Simulation summary

Compound  Symmetry  Method  Result
tetragonal LaMg2GeSi  I4mm  r2SCAN meta-GGA  unscreened plasma energy of free electrons 4.68 eV; least unscreened plasma energy over polarisations 3.28 eV; lowest plasmon 13.61 eV; sunlight absorbed by an opaque piece 46 %; daylight through a 10 nm film 24 %; width of hyperbolic range 0.11 eV
monoclinic Ba3Ag4Au2  C2/m  r2SCAN meta-GGA  unscreened plasma energy of free electrons 3.74 eV; least unscreened plasma energy over polarisations 2.99 eV; lowest plasmon 7.42 eV; plasmonic quality −ε1/ε2 at 633 nm 0.45; sunlight absorbed by an opaque piece 46 %; daylight through a 10 nm film 40 %
Pd2Cu5Au2  C2/m  r2SCAN meta-GGA  unscreened plasma energy of free electrons 6.74 eV; least unscreened plasma energy over polarisations 6.46 eV; plasmonic quality −ε1/ε2 at 633 nm 0.69; sunlight absorbed by an opaque piece 29 %; daylight through a 10 nm film 30 %; width of hyperbolic range 0.00 eV
tetragonal Ag3F4  I4/mmm  r2SCAN meta-GGA  unscreened plasma energy of free electrons 2.40 eV; lowest plasmon 1.69 eV; width of clear window above plasmon 1.57 eV; sunlight absorbed by an opaque piece 64 %; daylight through a 10 nm film 98 %; width of hyperbolic range 0.00 eV